Simulation summary

compound; symmetry; case; functional; remark; result
K4Zr5O12; P-3m1; neutral O vacancy; DFT-r2SCAN; -; change in total cell magnetization due to one vacancy 0.00 μB
Rh₂Pu; No. 227; (110) surface, terminated by half a layer of PuRh, with Rh, PuRh, Rh, PuRh, Rh, PuRh and Rh beneath; DFT-r2SCAN; -; "outward relaxation of surface Pu atoms relative to the slab center -0.28 Å; outward relaxation of surface Rh atoms relative to the slab center -0.33 Å"
amorphous SnO2; -; As on Sn's site, mean over sites; DFT-HSE06; "this method missed its lab check; a learned potential made the glass; only 1 of 6 sites gave a value"; "vertical trap level above the valence band edge for q = 0 → -1 2.88 eV; E_CBM − ε_vert(0→-1) -0.58 eV"
Ni2RhGa3; P4/mmm; -; DFT-r2SCAN; -; "color coordinate L* 73; a* coordinate in CIELAB color space -1; CIELAB yellow-blue coordinate b* 4; CIE 1976 a,b chroma 4"
In₂Cu₂NiAgZr₂; No. 115; -; DFT-HSE06; doubtful: it includes the strain energy of another functional's geometry; ΔHf -0.3 eV atom⁻¹
Sr2Cu3; Cmcm; -; DFT-r2SCAN; -; calculated VBM–CBM gap 0.0 eV
Ca₂N₂I; No. 15; (010) surface, 6.1-Å-thick slab; DFT-r2SCAN; -; surface formation energy 0.5 J/m^2
cubic SnTe(111)/hexagonal WSe₂(0001) junction; -; -; r2SCAN+rVV10; -; "work of interfacial separation 0.272 J/m^2; d_min (film–substrate) 3.34 Å; interfacial dipole energy -0.0549 eV"
Al₄AsSb₃; No. 156; -; BEEF-vdW; -; calculated direct band gap 0.305 eV
beta-PtO2; Pnnm; S on O's site, in equilibrium with the phases into which the crystal would decompose; r2SCAN with HSE06 band edges; -; formation energy with the Fermi level at midgap 3.67 eV
Sc4ZrTaCo6; I4/mmm; -; DFT-PBEsol; -; mean atomic volume 15 Å³/atom
hexagonal Ti₅Si₃(101̄0)/cubic PbTe(110) junction; -; -; r2SCAN+rVV10; -; d_min (film–substrate) 2.62 Å
CrPrB₄; No. 55; -; Boltzmann equation in r2SCAN; -; "proportion of κL due to wave-like phonon tunnelling at 300 K (Boltzmann equation, r2SCAN) 0.63 %; mean ratio of phonon line width to phonon frequency at 300 K (DFT-BTE, r2SCAN) 0.42 %"
ZrOS; P213; -; DFT-HSE06; -; "calculated Eg^dir 4.24 eV; calculated Eg^SOC 3.50 eV"
Al₂SiSe; No. 122; -; AM05; -; CBM effective mass 0.36 m_0
InRhU; No. 189; (101̄0) surface, U-terminated, with Rh beneath; DFT-r2SCAN; -; average surface stress (fxx + fyy)/2 (positive in tension) 1.7 N/m
BaGa2O4; Cmc21; -; DFT-r2SCAN; -; "Ps 82.3 μC/cm2; barrier height for polarisation switching, upper bound 144 meV atom⁻¹; upper bound on the polar well depth 144 meV atom⁻¹; upper bound on the theoretical polarization switching field 43.7 MV/cm; E_nonpolar − E_polar 144 meV atom⁻¹"
MnCaGe₂O₇; No. 5; -; r2SCAN+U; -; Mn magnetic moment 2.61 μB
Ca3Ni2As4; C2/m; -; DFT-r2SCAN; -; "n(Ni 3d) per atom summed over filled states 9.0; occupied Ni 3d band centre relative to EF -1.75 eV; n(As 4s) per atom summed over filled states 1.7; occupied As 4s band centre relative to EF -11.46 eV; n(As 4p) per atom summed over filled states 4.1; occupied As 4p band centre relative to EF -3.57 eV"
ZrCdCu₂S₂Se₂; No. 42; -; HISS; -; calculated VBM–CBM gap 2.4 eV
HMnNiO₃; No. 36; aluminum atom occupying a manganese lattice site (Al_Mn), sublattice concentration 1/4; DD-RSH-CAM; -; "calculated maximum bandgap in the neighbourhood of the Fermi energy 4.788 eV; calculated energy gap between occupied and unoccupied states 4.788 eV; M_tot per cell 4 μB; largest single-site spin moment (m_max) 3.602 μB"
GaCo₂Y₃; No. 123; -; HSE03; -; lowest ω_opt(Γ) (< 0 if imaginary) 83.21 cm^-1
YNi6Ge4; P-6m2; -; DFT-r2SCAN; -; electrical resistivity at 300 K 37 μΩ·cm
Eu₂H₃Cl; No. 164; under biaxial strain of +2.4% in the (0001) plane; HISS; -; "largest single-site spin moment (m_max) 6.835 μB; energy relative to the unstrained structure 6.093 meV atom⁻¹; direction-averaged in-plane stress σip (positive for tension) 2.394 GPa"